Simulation summary

- triclinic NdTcB2O8 [P1, #1]: r2SCAN+rVV10 formation energy per atom -2.46 eV per atom
- cubic cesium cadmium zinc chloride Cs2CdZnCl6 [Fm-3m, #225]: r2SCAN+rVV10 formation energy per atom -1.84 eV per atom